Q: What does SevenNet-0+D3(BJ) (machine-learned potential) give for In2AlP2As [Cm]?
A: The cell volume (Z = 4) is 587.4 Å³.

Task: estimate the HSE06+D3 result for CdCl2 [P-3m1].
Answer: cell volume (Z = 1) 72.84 Å³